Computed values

When ordered Mg0.5Zn0.5O in P3m1, #156 (+2% biaxial strain in the (0001) plane) is calculated with DFT-PBEsol, the polycrystalline shear wave velocity is 3.073 km s⁻¹ and the elastic Debye temperature θD is 449.6 K.
We ran PET-OMAD-S (machine-learned potential) on ordered Sn0.75Si0.25O2 in Immm, #71 and found that its polycrystalline shear wave velocity is 3.779 km s⁻¹ and its elastic Debye temperature θD is 564.2 K.
When BaHgO2 (barium mercury oxide) in R-3m, #166 (-0.5% biaxial strain in the (0001) plane) is calculated with DFT-PBEsol, the polycrystalline shear wave velocity is 1.335 km s⁻¹ and the elastic Debye temperature θD is 157.6 K.
When GaAlO3 (gallium aluminum oxide) in R3m, #160 (-0.5% biaxial strain in the (0001) plane) is calculated with PBE+D3(BJ), the polycrystalline shear wave velocity is 3.217 km s⁻¹ and the elastic Debye temperature θD is 490.3 K.
When TaNb3Ru4Sb4 (tantalum niobium ruthenium antimonide) in P-43m, #215 is calculated with PET-OMAD-S (machine-learned potential), the polycrystalline shear wave velocity is 2.491 km s⁻¹ and the elastic Debye temperature θD is 311.5 K.
We ran DFT-PBEsol on SiGe in P-6m2 (-2.4% biaxial strain in the (10-10) plane) and found that its polycrystalline shear wave velocity is 3.590 km s⁻¹ and its elastic Debye temperature θD is 434.5 K.
We ran DFT-PBEsol on ordered Cs0.25K0.75F in Pm-3m, #221 and found that its polycrystalline shear wave velocity is 2.162 km s⁻¹ and its elastic Debye temperature θD is 259.3 K.
We ran PET-OMAD-S (machine-learned potential) on ordered BaTe0.25S0.75 in Pm-3m, #221 and found that its polycrystalline shear wave velocity is 2.172 km s⁻¹ and its elastic Debye temperature θD is 220.7 K.
We ran DFT-PBE on RbKTe (rubidium potassium telluride) in F-43m, #216 and found that its polycrystalline shear wave velocity is 1.445 km s⁻¹ and its elastic Debye temperature θD is 130.4 K.
When ordered ZnTe0.5Se0.5 in P-4m2, #115 is calculated with PET-OMAD-S (machine-learned potential), the polycrystalline shear wave velocity is 2.136 km s⁻¹ and the elastic Debye temperature θD is 242.5 K.
When CdHg3Se4 in P-43m is calculated with DFT-PBEsol, the polycrystalline shear wave velocity is 1.386 km s⁻¹ and the elastic Debye temperature θD is 151.9 K.
When ordered CdTe0.25S0.75 in P-43m, #215 is calculated with PET-OMAD-S (machine-learned potential), the polycrystalline shear wave velocity is 1.745 km s⁻¹ and the elastic Debye temperature θD is 195.3 K.
When sinoite (disilicon dinitride oxide) is calculated with DFT-PBEsol, the polycrystalline shear wave velocity is 5.784 km s⁻¹ and the elastic Debye temperature θD is 830.7 K.
We ran DFT-PBEsol on B2NAs in P-4m2, #115 (+2% biaxial strain in the (100) plane) and found that its polycrystalline shear wave velocity is 5.820 km s⁻¹ and its elastic Debye temperature θD is 890.5 K.
We ran PET-OMAD-S (machine-learned potential) on ZrNb3C4 (zirconium niobium carbide) in Pm-3m, #221 and found that its polycrystalline shear wave velocity is 4.444 km s⁻¹ and its elastic Debye temperature θD is 653.4 K.
When Al3As2Sb in I-4m2, #119 is calculated with DFT (LDA), the polycrystalline shear wave velocity is 3.019 km s⁻¹ and the elastic Debye temperature θD is 345.6 K.
We ran DFT (LDA) on TiCuAl intermetallic in I4mm, #107 and found that its polycrystalline shear wave velocity is 3.546 km s⁻¹ and its elastic Debye temperature θD is 492.8 K.
When ordered Ba0.5Ca0.5S in P4/mmm, #123 is calculated with DFT-PBEsol, the polycrystalline shear wave velocity is 2.911 km s⁻¹ and the elastic Debye temperature θD is 318.3 K.
We ran PET-OMAD-S (machine-learned potential) on NbAsP in Cm, #8 and found that its polycrystalline shear wave velocity is 3.515 km s⁻¹ and its elastic Debye temperature θD is 454.4 K.
We ran DFT-PBEsol on B3N2As in I-4m2, #119 (-1.6% biaxial strain in the (001) plane) and found that its polycrystalline shear wave velocity is 7.008 km s⁻¹ and its elastic Debye temperature θD is 1153 K.
When Cd2STe in P-4m2 (-0.75% biaxial strain in the (001) plane) is calculated with DFT-PBEsol, the polycrystalline shear wave velocity is 1.639 km s⁻¹ and the elastic Debye temperature θD is 178.7 K.
When Mg3Cd2BeZn2S8 in Cmm2, #35 is calculated with PET-OMat-S (machine-learned potential), the polycrystalline shear wave velocity is 2.731 km s⁻¹ and the elastic Debye temperature θD is 326.1 K.
We ran EAM (force field) on TaTiAl6 intermetallic in Cmmm, #65 and found that its polycrystalline shear wave velocity is 2.087 km s⁻¹ and its elastic Debye temperature θD is 274.7 K.
We ran DFT-PBEsol on ordered Ga0.5Al0.5N in P4/mmm, #123 (+1.5% uniaxial strain along [110]) and found that its polycrystalline shear wave velocity is 5.561 km s⁻¹ and its elastic Debye temperature θD is 880.7 K.